Calculations on a N-for-Se substitution in Ge$_{8}$Se$_{7}$S in P-1 (Wyckoff position 2i (0.39, 0.41, 0.65)) with r2SCAN+rVV10 with HSE06 band edges (remark: further charges may be stable) yield a N$_{unpaired}$ (q = 0) of 1 and a N$_{unpaired}$ (q = -1) of 0.00.

Calculations on an O-for-Se substitution in GaSe$_{2}$ in P1 (crystallographic site 1a located at 0.84, 0.42, 0.97) with r2SCAN+rVV10 with HSE06 band edges yield a N$_{unpaired}$ (q = 0) of 0.00 and a N$_{unpaired}$ (q = -1) of 1.